r2SCAN predicts that tetragonal Au4SrGe3 [P4/mmm] has an electronic density of states at the Fermi level N(EF) of 0.34 per eV per atom. r2SCAN gives monoclinic CoGe an electronic density of states at the Fermi level N(EF) of 0.48 per eV per atom. r2SCAN gives monoclinic V3TlS5 [C2/m] an electronic density of states at the Fermi level N(EF) of 0.16 per eV per atom. r2SCAN predicts that monoclinic Pt5Ni7 [P2] has an electronic density of states at the Fermi level N(EF) of 0.78 per eV per atom. r2SCAN gives tetragonal ZrMg7 [I4/mmm] an electronic density of states at the Fermi level N(EF) of 0.45 per eV per atom. r2SCAN predicts that tetragonal ordered Hf0.5Ti0.5Rh [P4/mmm] has an electronic density of states at the Fermi level N(EF) of 0.89 per eV per atom. r2SCAN predicts that tetragonal Cu6LaP2 [P4/mmm] has an electronic density of states at the Fermi level N(EF) of 0.37 per eV per atom. r2SCAN predicts that Mg5Pd2In5 [C2/m] has an electronic density of states at the Fermi level N(EF) of 0.36 per eV per atom. r2SCAN predicts that Heusler InPd2Dy has an electronic density of states at the Fermi level N(EF) of 0.48 per eV per atom. r2SCAN+rVV10 predicts that triclinic BiCdSb [P1] has an electronic density of states at the Fermi level N(EF) of 0.41 per eV per atom. r2SCAN gives tetragonal Co5Zr4Mg [P4/mmm] an electronic density of states at the Fermi level N(EF) of 0.52 per eV per atom. r2SCAN predicts that SrPt2CuSi2 [P-3m1] has an electronic density of states at the Fermi level N(EF) of 0.31 per eV per atom. r2SCAN+rVV10 gives monoclinic Ta4Cr2PdSe12 [C2/m] an electronic density of states at the Fermi level N(EF) of 0.25 per eV per atom. r2SCAN gives tetragonal AuRu2Y5 [I4/mcm] an electronic density of states at the Fermi level N(EF) of 0.79 per eV per atom. r2SCAN gives tetragonal Pd4BaAs3 [P4/mmm] an electronic density of states at the Fermi level N(EF) of 0.53 per eV per atom. r2SCAN gives RaNbO3 [Pm-3m] an electronic density of states at the Fermi level N(EF) of 0.26 per eV per atom. r2SCAN gives trigonal Sc3CSbN [P-3m1] an electronic density of states at the Fermi level N(EF) of 0.24 per eV per atom. r2SCAN+U predicts that rhombohedral In2FePbO6 [R3] has an electronic density of states at the Fermi level N(EF) of 0.14 per eV per atom. r2SCAN gives monoclinic Ga3Ti4Y2C3 [C2/c] an electronic density of states at the Fermi level N(EF) of 0.35 per eV per atom. r2SCAN+U gives orthorhombic Pu2Cs2F7 [Cmmm] an electronic density of states at the Fermi level N(EF) of 0.63 per eV per atom. r2SCAN gives orthorhombic ordered In0.0625Ga0.875Al0.0625 [Amm2] an electronic density of states at the Fermi level N(EF) of 0.35 per eV per atom. r2SCAN predicts that tetragonal AlCu7Y2 [P-4m2] has an electronic density of states at the Fermi level N(EF) of 0.50 per eV per atom. r2SCAN gives cubic CuNi4Nb [F-43m] an electronic density of states at the Fermi level N(EF) of 0.50 per eV per atom. r2SCAN predicts that monoclinic SrLaB2O6 [C2/c] has an electronic density of states at the Fermi level N(EF) of 0.22 per eV per atom.